First-principles data

Crystal  Symmetry  Theory  Remark  Result
Ga2Se2S  Cc  r²SCAN  signs depend on the cell's orientation  electro-optic tensor element r33 5.54 pm/V; electro-optic tensor element r13 -2.88 pm/V; electro-optic tensor element r51 -1.70 pm/V; electro-optic tensor element r23 -1.51 pm/V; electro-optic tensor element r42 -1.08 pm/V; electro-optic tensor element r11 0.98 pm/V
Cu2BiLaO2S2  P4mm  r²SCAN  signs depend on the cell's orientation  electro-optic tensor element r51 -20.1 pm/V; electro-optic tensor element r13 -6.91 pm/V; electro-optic tensor element r33 1.28 pm/V
SnZn2GeN4  I-4  r²SCAN  signs depend on the cell's orientation  electro-optic tensor element r51 0.56 pm/V; electro-optic tensor element r13 0.50 pm/V; electro-optic tensor element r63 -0.47 pm/V; electro-optic tensor element r41 -0.39 pm/V
Pr3Si2O7Cl3  P21  r²SCAN  signs depend on the cell's orientation  electro-optic tensor element r61 0.31 pm/V; electro-optic tensor element r12 0.15 pm/V
metanatrolite (Al2Na2Si3O10)  C2  r²SCAN  signs depend on the cell's orientation  electro-optic tensor element r32 0.00 pm/V; electro-optic tensor element r22 0.00 pm/V
Al2Cu2TeSe3  C2  r²SCAN  signs depend on the cell's orientation  electro-optic tensor element r12 -0.36 pm/V; electro-optic tensor element r61 -0.07 pm/V
BeZn2MgO4  I-42m  r²SCAN  signs depend on the cell's orientation  electro-optic tensor element r63 -1.70 pm/V; electro-optic tensor element r41 -1.51 pm/V
Nb3LiO8  Cm  r²SCAN  signs depend on the cell's orientation  electro-optic tensor element r53 -2.39 pm/V; electro-optic tensor element r23 2.19 pm/V; electro-optic tensor element r31 -1.67 pm/V; electro-optic tensor element r13 -0.36 pm/V
sulvanite Cu3NbTe4  P-43m  r2SCAN and r2SCAN+rVV10  signs depend on the cell's orientation  electro-optic tensor element r41 1.24 pm/V
WTa2Ba4O12  R3m  r²SCAN  signs depend on the cell's orientation  electro-optic tensor element r51 -4.22 pm/V; electro-optic tensor element r22 -2.50 pm/V; electro-optic tensor element r13 -1.05 pm/V; electro-optic tensor element r33 0.25 pm/V
Au3La3Sb4  I-43d  r2SCAN and r2SCAN+rVV10  signs depend on the cell's orientation  electro-optic tensor element r41 -0.32 pm/V
BeCN2  Cm  r2SCAN and r2SCAN+rVV10  signs depend on the cell's orientation  electro-optic tensor element r13 -0.54 pm/V; electro-optic tensor element r51 -0.09 pm/V; electro-optic tensor element r53 0.07 pm/V; electro-optic tensor element r31 -0.04 pm/V
TiZr3Pb4O12  Cm  r²SCAN  signs depend on the cell's orientation  electro-optic tensor element r31 2.52 pm/V; electro-optic tensor element r51 -1.98 pm/V; electro-optic tensor element r13 1.23 pm/V; electro-optic tensor element r21 0.93 pm/V
Li10B14O25Cl2  F23  r²SCAN  signs depend on the cell's orientation  electro-optic tensor element r41 -0.39 pm/V
BaSiB2Se6  P1  r²SCAN  signs depend on the cell's orientation  electro-optic tensor element r61 -1.17 pm/V; electro-optic tensor element r12 -0.99 pm/V; electro-optic tensor element r21 0.83 pm/V; electro-optic tensor element r51 0.81 pm/V; electro-optic tensor element r62 0.63 pm/V; electro-optic tensor element r42 -0.26 pm/V
WOF4  I4  r2SCAN and r2SCAN+rVV10  signs depend on the cell's orientation  electro-optic tensor element r33 9.41 pm/V; electro-optic tensor element r13 1.64 pm/V; electro-optic tensor element r51 0.55 pm/V; electro-optic tensor element r41 0.03 pm/V
Ba2KP5O15  Pc  r²SCAN  signs depend on the cell's orientation  electro-optic tensor element r21 0.38 pm/V; electro-optic tensor element r62 0.35 pm/V; electro-optic tensor element r31 0.25 pm/V; electro-optic tensor element r51 -0.21 pm/V
HfGaSbO6  P42nm  r²SCAN  signs depend on the cell's orientation  electro-optic tensor element r33 -0.72 pm/V; electro-optic tensor element r51 -0.06 pm/V; electro-optic tensor element r13 -0.05 pm/V
NiDySb  F-43m  r²SCAN  signs depend on the cell's orientation  electro-optic tensor element r41 2.16 pm/V
Ba2TiOF6  Cc  r²SCAN  signs depend on the cell's orientation  electro-optic tensor element r33 14.4 pm/V; electro-optic tensor element r11 -9.23 pm/V; electro-optic tensor element r31 -8.81 pm/V; electro-optic tensor element r51 7.80 pm/V; electro-optic tensor element r53 -6.75 pm/V; electro-optic tensor element r13 5.36 pm/V
Cu3VSe2S2  Cmm2  r²SCAN  signs depend on the cell's orientation  electro-optic tensor element r33 0.58 pm/V; electro-optic tensor element r23 0.38 pm/V; electro-optic tensor element r51 -0.25 pm/V; electro-optic tensor element r42 0.24 pm/V; electro-optic tensor element r13 0.02 pm/V